DFT results

At the r2SCAN meta-GGA level, a (010)-oriented surface of Fe5AlSi4 (P212121) shows a work function of 4.43 eV.

According to SOGGA, the (010) surface of Mn2Fe2Co (Fmmm) (7.9 Å film) has a work function of 4.92 eV.

According to r2SCAN meta-GGA, a (001)-oriented surface of CaBi2RhO6 (P21/c) (terminated by a half layer of BiO over O) has a work function of 4.33 eV.

According to HSE06 hybrid DFT, a thin film exposing the (001) face of TiPdP (≈11-Å-thick layer with the outermost Ti substituted by Hf, indices in the ordered crystal's lattice basis) has a work function of 3.71 eV.